Crystal & Symmetry & Theory & Remark & Magnetic moment per formula unit [μB] \\
\hline
Cr4Si4O13 & P-1 & r2SCAN+U & - & 0.00 \\
cubic Gd3GaO & Pm-3m & PBEsol & other calculations of this phase find no net moment & 21.11 \\
Ti4Cd3Hg & I4/mmm & PBEsol & another spin order may be lower & 2.77 \\
orthorhombic MoCo7 & Pmmm & r2SCAN & another spin order may be lower & 12.51 \\
triclinic NaSrB5O9 & P1 & r2SCAN+rVV10 & - & 0.00 \\
tetragonal Cu2MgGeSe4 & I-4 & r2SCAN+rVV10 & - & 0.00 \\
tetragonal Ba2CuGe2O7 & P-421m & r2SCAN+U & - & 0.00 \\
cubic KCr4Sb12 & Im-3 & PBE & another spin order may be lower & 10.96 \\